Computed values

With r2SCAN+SOC, we obtain for CaAl₂PtPb in Fmm2 a cell volume of 432.7 Å³, a number of atoms in the cell of 20 and a volume per atom of 21.64 Å³.